Simulation summary

Calculations on rocksalt GaTe with r2SCAN yield a unit-cell edge length a of 5.860 Å, a calculated density of 6.512 g cm⁻³, an average nearest-neighbor distance of 2.930 Å, a shortest Ga–neighbor distance in the first coordination shell of 2.930 Å and a longest Ga–neighbour distance in the first coordination sphere of 2.930 Å. As measured, GaTe (monoclinic, C2/m) has a density of 5.44 g/cm³.

With HSE06, we obtain for InP in P42/mnm a unit-cell edge length a of 7.200 Å, a lattice parameter c of 4.179 Å, a calculated density of 4.470 g cm⁻³, an average nearest-neighbor distance of 2.536 Å and a shortest interatomic distance of 2.536 Å. As measured, InP (F-43m) has a density of 4.78 g/cm³ (single crystal, 298 K).